Calculated properties

Formula	Symmetry	System	Theory	Remark	Result
monoclinic Ba1 In2 O14 P4	C2/c, No. 15	T = 600 K	r²SCAN	-	median MFP of heat-carrying phonons 2.5 nm; median group velocity v<sub>g</sub> of the heat carriers 2.3 km/s; median relaxation time τ of the heat carriers 1.1 ps
Ta2Pd3Se8	Pbam	Mo on Ta's site	r2SCAN with HSE06 band edges	further charges may be stable	donor level (0/+) above E<sub>v</sub> 0.80 eV; donor level (0/+) below E<sub>c</sub> 0.43 eV
monoclinic Lu2 O6 W1	C2/c, No. 15	-	r²SCAN	-	E<sub>hull</sub> 23 meV atom⁻¹; energy of cohesion 7.00 eV atom⁻¹; volumetric mass density 9.57 g/cm³; heat of formation with spin-orbit effects included -3.249 eV atom⁻¹
trigonal Ba3 Fe2 Hf1 O9	P-3m1, No. 164	-	r2SCAN+U	-	electron occupation of the 5p subshell per barium atom 5.9; centroid of the occupied Ba 5p PDOS (E<sub>F</sub> = 0) -10.13 eV; electron occupation of the 3d subshell per iron atom 5.6; centroid of the occupied Fe 3d PDOS (E<sub>F</sub> = 0) -5.74 eV; electron occupation of the 5d subshell per hafnium atom 1.9; centroid of the occupied Hf 5d PDOS (E<sub>F</sub> = 0) -3.05 eV